[PET-MAD-S 1.6 (machine-learned potential)] AlBPSb (space group P3m1) (remark: without LO-TO splitting): highest zone-center phonon = 656 cm-1
[r²SCAN+rVV10] BaNb₂O₆ (space group C2/m) (remark: without LO-TO splitting): highest zone-center phonon = 901 cm-1
[DFT-PBEsol] zinc-blende BeO (remark: without LO-TO splitting): highest zone-center phonon = 726 cm-1 [expt.: BeO (bromellite, P63mc): highest zone-centre phonon 1097 cm⁻¹ (Raman)]
[DFT-PBEsol] cubic perovskite RbMgF3 (space group Pm-3m) (remark: without LO-TO splitting): highest zone-center phonon = 408 cm-1